Calculated properties

We ran DFT (r2SCAN) on Pd<sub>3</sub>B [Pnma] (at 300 K) and found that its phonon frequency below which 50% of the heat is carried is 63 cm-1 and its phonon frequency below which 90% of the heat is carried is 150 cm-1.
We ran DFT (r2SCAN) on Cu<sub>3</sub>TaTe<sub>2</sub>S<sub>2</sub> [Cmm2] (at 300 K) and found that its phonon frequency below which 50% of the heat is carried is 39 cm-1 and its phonon frequency below which 90% of the heat is carried is 60 cm-1.
We ran DFT (r2SCAN) on monazite-type lanthanum vanadate (at 600 K) and found that its phonon frequency below which 50% of the heat is carried is 58 cm-1 and its phonon frequency below which 90% of the heat is carried is 394 cm-1.
When Ca2MoN3 [P-1] (at 600 K) is calculated with DFT (r2SCAN), the phonon frequency below which 50% of the heat is carried is 70 cm-1 and the phonon frequency below which 90% of the heat is carried is 339 cm-1.
When löllingite (iron diarsenide) (at 600 K) is calculated with DFT (r2SCAN), the phonon frequency below which 50% of the heat is carried is 126 cm-1 and the phonon frequency below which 90% of the heat is carried is 228 cm-1.